Calculated properties

| Compound | Symmetry | Method | C_V,m at 50 K [J/(mol K)] | C_V,m at 100 K [J/(mol K)] | C_V,m at 200 K [J/(mol K)] | C_V,m at 298 K [J/(mol K)] | C_V,m at 600 K [J/(mol K)] | C_V,m at 1000 K [J/(mol K)] | experiment |
|---|---|---|---|---|---|---|---|---|---|
| half-Heusler LiGaSi | - | r2SCAN | 11.1 | 30.3 | 55.8 | 65.1 | 72.3 | 73.8 | - |
| CdZn₂Te₃ | #9 | r2SCAN+rVV10 | 67.8 | 114.6 | 139.2 | 144.6 | 148.2 | 149.4 | - |
| Sr₂ZnGe₂O₇ melilite | - | r2SCAN | 53 | 118 | 192 | 232 | 277 | 290 | - |
| MnVF₄ | #65 | r2SCAN+U | 22.8 | 61.8 | 109.8 | 128.4 | 144.0 | 147.6 | - |
| ZnSe | #160 | r2SCAN | 16.4 | 33.2 | 44.4 | 47.4 | 49.2 | 49.6 | ZnSe (F-43m): heat capacity 48.4 J/(mol K) (Kodak Irtran 4) |
| Ba₃MnUS₆ | #167 | r2SCAN+rVV10 | 89 | 179 | 242 | 258 | 271 | 273 | - |
| Zn(NO₃)₂ | #205 | r2SCAN | 33.3 | 77.4 | 115.2 | 138.6 | 183.6 | 206.1 | - |
| RbNbO₃ | #2 | r2SCAN | 27.5 | 53.0 | 83.0 | 99.0 | 116.0 | 121.5 | - |
| Bi2FeAlO6 | R3 | r2SCAN+U | 38 | 85 | 160 | 198 | 234 | 244 | - |
| NaCuC2 | P4/mmm | r2SCAN | 23.6 | 44.0 | 67.6 | 78.0 | 89.2 | 94.4 | - |
| Sn₃O₄ | #55 | r2SCAN | 35.0 | 70.0 | 119.0 | 143.5 | 165.2 | 171.5 | - |
| half-Heusler ScPtBi | - | r2SCAN | 28.8 | 53.7 | 68.1 | 71.7 | 74.1 | 74.4 | - |